First-principles data

C15H11NO4 (P-1) by r2SCAN+rVV10 => conventional cell volume 564.8 Å³, number of atoms in the cell 62
MgScTi intermetallic (P4/nmm, no. 129) by r2SCAN+rVV10 => unit-cell volume (6 atoms) 125.8 Å³, volume per atom 20.97 Å³
titanium nitride TiN (P6$_3$/mmc, no. 194) by PET-OMAD-S (machine-learned potential) => cell volume V 36.85 Å³, number of atoms in the cell 4
tantalum gallium arsenide TaGaAs (C2, no. 5) by PBEsol => conventional cell volume 287.3 Å³, number of formula units Z 6